Computed values

| crystal | space group | theory | remark | result |
|---|---|---|---|---|
| Cs2RbTlPd2S4 | Cm | MACE-MPA-0 (machine-learned potential) | - | unit-cell volume (20 atoms) 590.0 Å³ |
| orthorhombic Cr3C2 | - | r2SCAN-L | - | unit-cell volume (Z = 4) 174.8 Å³; volume per atom 8.740 Å³ |
| Dy4GdGa3 | I4/mcm | PBE+U | - | unit-cell volume 830.1 Å³; number of formula units Z 4; volume per atom 25.94 Å³ |
| CdNi4Ga3 | R-3m | PBEsol | - | unit-cell volume (hexagonal axes, 24 atoms) 302.5 Å³ |
| c-BN | - | r2SCAN | - | unit-cell volume (Z = 4) 46.97 Å³ |
| In2GaAlO6 | R3 | MACE-MPA-0 (machine-learned potential) | - | unit-cell volume (hexagonal axes) 329.8 Å³; number of atoms in the cell 30 |
| W2Rh | Fd-3m | PBEsol | - | unit-cell volume 380.5 Å³; number of atoms in the cell 24 |
| SnZnS2 | P4mm | vdW-DF-cx | - | unit-cell volume (Z = 1) 87.25 Å³ |
| Pb2GeTe3 | P3m1 | PBE | - | unit-cell volume (Z = 2) 400.7 Å³ |
| BaSrZr2O6 | Imm2 | PBEsol | - | unit-cell volume 283.5 Å³; number of atoms in the cell 20; volume per atom 14.18 Å³ |
| HfZrO4 | Cmmm | r2SCAN | - | unit-cell volume 152.5 Å³; number of atoms in the cell 12 |
| Ca8Rh3Ag2 | Cmmm | r2SCAN | - | unit-cell volume 706.7 Å³; number of formula units Z 2 |
| ErFeAl | Amm2 | PBE | - | unit-cell volume (24 atoms) 423.8 Å³; volume per atom 17.66 Å³ |
| PtCu | I4_1/amd | r2SCAN+SOC | - | unit-cell volume (8 atoms) 108.6 Å³; volume per atom 13.58 Å³ |
| Ti2SnO6 | Ima2 | PBEsol | doubtful: two programs disagree under PBEsol | unit-cell volume 701.9 Å³; number of atoms in the cell 36 |
| LuTiSbO6 | P312 | r2SCAN | - | unit-cell volume 109.3 Å³; number of atoms in the cell 9 |
| SrBi2O6 | P-31m | HSE06+D3 | - | unit-cell volume (Z = 1) 138.4 Å³ |
| L21 Co2TiGa | - | PBEsol | - | unit-cell volume (Z = 4) 190.6 Å³ |
| SnC | Fm-3m | PBEsol | - | unit-cell volume 106.3 Å³; number of formula units Z 4; volume per atom 13.29 Å³ |
| Zn2Hg2STe3 | Cm | Stillinger-Weber (force field) | - | unit-cell volume 458.7 Å³; number of formula units Z 2 |
| Sr2GeAs2 | P2_1/c | PBEsol+D3(BJ) | - | unit-cell volume (Z = 4) 513.4 Å³ |
| Zr2Se3S | Cm | PET-OMat-S+D3(BJ) (machine-learned potential) | - | unit-cell volume 285.8 Å³; number of atoms in the cell 12 |
| Ni2Pd4As3 | Amm2 | r2SCAN | - | unit-cell volume 259.6 Å³; number of atoms in the cell 18 |
| CsSbF6 | F-43m | PBE0 | - | unit-cell volume 842.9 Å³; number of formula units Z 4; volume per atom 26.34 Å³ |